r2SCAN with spin–orbit coupling gives BiCuOS (space group P4/nmm) (remark: The undoped crystal's own electrons and holes change the coefficient by 10 μV/K or more up to 10¹⁹ per cm³ at 600 K and up to 10²⁰ at 900 K, and the second set's often at heavier doping and lower temperature too. Those values, of which some even have their sign reversed, hang on the gap, and on giving electrons and holes the same relaxation time. r2SCAN usually makes a gap too narrow. HSE06 gives these bands a gap of 0.97 eV) a Seebeck coefficient at zero doping and T = 300 K of -288 uV/K, a Seebeck coefficient at zero doping and T = 600 K of -176 uV/K and a Seebeck coefficient at zero doping and T = 900 K of -150 uV/K.
DFT-r2SCAN gives NiRh₂Ir₈ (space group #12) (remark: metallic, and in good metals electrons carry most of the heat) a bulk/shear modulus ratio of 1.72, a longitudinal sound velocity of 5.55 km s⁻¹, a shear sound velocity of 3.17 km s⁻¹, an average speed of sound of 3.53 km s⁻¹, a Θ_D of 438 K and a minimum lattice thermal conductivity of 1.1 W/(m K).
strained cells' stresses (r2SCAN) gives MgB₄ (space group #62) (temperature: 300, bands: hse06, carriers: electrons, doping: 19) a longitudinal modulus used as AMSET input of 325 GPa.
DFT-r2SCAN predicts that Li7Cu6O12 (space group P-1) has a free-carrier plasma frequency of 0.76 eV, an rms Fermi velocity ⟨v_F²⟩^(1/2) of 1.19 ×10⁵ m/s, a ρλ of 115 ×10⁻¹⁶ Ω m², a minimum unscreened plasma frequency of 0.17 eV, a largest principal plasma frequency of 0.97 eV and a ρλ along the most favorable axis of 73.3 ×10⁻¹⁶ Ω m².
DFT-r2SCAN gives SrAuIn (space group P-6m2) a volume-normalised absorption cross-section of a small spherical particle in water over 400–700 nm of 40 μm²/μm³ and a volume-normalised absorption cross-section of a small spherical particle in water over 700–1350 nm of 6.3 μm²/μm³.
r2SCAN+U+rVV10 predicts that BiFe₃O₆ (space group #7) has a D_calc of 7.03 g/cc and an energy above the convex hull of competing phases of 40 meV atom⁻¹.
r2SCAN with spin–orbit coupling predicts that electron transport in CsV₃O₈ (space group #11) has an absolute Seebeck coefficient S(T = 300 K) at doping level N = 1e+18 cm⁻³ of -645 uV/K, an absolute Seebeck coefficient S(T = 300 K) at doping level N = 1e+19 cm⁻³ of -447 uV/K, an absolute Seebeck coefficient S(T = 300 K) at doping level N = 1e+20 cm⁻³ of -249 uV/K and an absolute Seebeck coefficient S(T = 300 K) at doping level N = 1e+21 cm⁻³ of -69 uV/K.
DFT-HSE06 gives Oᵢ in a-Al₂MgO₄ (mean of the individual site values) (remark: this method failed its lab check; a learned potential made the glass) an E(+/0) - E_VBM of 0.80 eV, an E_CBM - E(+/0) of 4.37 eV, an E(0/-) - E_VBM of 1.78 eV, an E_CBM - E(0/-) of 3.39 eV, an E(-/2-) - E_VBM of 1.83 eV and an E_CBM - E(-/2-) of 3.35 eV.